With r2SCAN + spin-orbit coupling, we obtain for HIrSSe (space group P3m1, no. 156) an energy separation of the spin-split valence bands of 54 meV and a CB spin splitting of 230 meV.

Calculations on F4HKOTe (space group P21, no. 4) with r2SCAN + spin-orbit coupling yield an energy separation of the spin-split valence bands of 5 meV, a spin-splitting coefficient αVB of 0.06 eV Å, a CB spin splitting of 27 meV and a conduction band spin splitting parameter αc of 0.13 eV Å.

With r2SCAN + spin-orbit coupling, we obtain for ClRhTe (space group C2/m, no. 12) an energy separation of the spin-split valence bands of 0.00 meV, a spin-splitting coefficient αVB of 0.00 eV Å, a CB spin splitting of 0.00 meV and a conduction band spin splitting parameter αc of 0.00 eV Å.

Calculations on Rb6S25Ta4 (space group C2/c, no. 15) with r2SCAN + spin-orbit coupling yield an energy separation of the spin-split valence bands of 0.00 meV, a spin-splitting coefficient αVB of 0.00 eV Å, a CB spin splitting of 0.00 meV and a conduction band spin splitting parameter αc of 0.00 eV Å.

Calculations on alpha-Si3N4 (space group P31c) with r2SCAN + spin-orbit coupling yield an energy separation of the spin-split valence bands of 0.00 meV and a CB spin splitting of 0.00 meV.

With r2SCAN + spin-orbit coupling, we obtain for CdC2H3PO3·H2O (space group Pmn21, no. 31) an energy separation of the spin-split valence bands of 0.00 meV and a CB spin splitting of 0.00 meV.

Calculations on La5N9Si3 (space group Cmce, no. 64) with r2SCAN + spin-orbit coupling yield an energy separation of the spin-split valence bands of 0.00 meV, a spin-splitting coefficient αVB of 0.00 eV Å, a CB spin splitting of 0.00 meV and a conduction band spin splitting parameter αc of 0.00 eV Å.

With r2SCAN + spin-orbit coupling, we obtain for NaZn4AsP2 (space group R-3m) an energy separation of the spin-split valence bands of 0.00 meV, a spin-splitting coefficient αVB of 0.00 eV Å, a CB spin splitting of 0.00 meV and a conduction band spin splitting parameter αc of 0.00 eV Å.

Calculations on AgBi5S8 (space group F-43m, no. 216) with r2SCAN + spin-orbit coupling yield an energy separation of the spin-split valence bands of 7 meV and a CB spin splitting of 0.00 meV.

Calculations on C5H12ClNO2 (space group P21, no. 4) with r2SCAN + spin-orbit coupling yield an energy separation of the spin-split valence bands of 21 meV, a spin-splitting coefficient αVB of 0.06 eV Å and a CB spin splitting of 0.00 meV.

With r2SCAN + spin-orbit coupling, we obtain for Be2ClI3 (space group Cm, no. 8) an energy separation of the spin-split valence bands of 11 meV, a spin-splitting coefficient αVB of 0.25 eV Å and a CB spin splitting of 13 meV.

With r2SCAN + spin-orbit coupling, we obtain for PdGeS3 (space group C2/m) an energy separation of the spin-split valence bands of 0.00 meV, a spin-splitting coefficient αVB of 0.00 eV Å, a CB spin splitting of 0.00 meV and a conduction band spin splitting parameter αc of 0.00 eV Å.

With r2SCAN + spin-orbit coupling, we obtain for Sr11InP9 (space group Iba2) an energy separation of the spin-split valence bands of 0.00 meV and a CB spin splitting of 0.00 meV.

With r2SCAN + spin-orbit coupling, we obtain for AcN6W2Y (space group C2/c, no. 15) an energy separation of the spin-split valence bands of 0.00 meV, a spin-splitting coefficient αVB of 0.00 eV Å, a CB spin splitting of 0.00 meV and a conduction band spin splitting parameter αc of 0.00 eV Å.

Calculations on BrIS2Zr (space group P-1, no. 2) with r2SCAN + spin-orbit coupling yield an energy separation of the spin-split valence bands of 0.00 meV, a spin-splitting coefficient αVB of 0.00 eV Å, a CB spin splitting of 0.00 meV and a conduction band spin splitting parameter αc of 0.00 eV Å.

With r2SCAN + spin-orbit coupling, we obtain for cubic Ba2BiO6Ta an energy separation of the spin-split valence bands of 0.00 meV, a spin-splitting coefficient αVB of 0.00 eV Å, a CB spin splitting of 0.00 meV and a conduction band spin splitting parameter αc of 0.00 eV Å.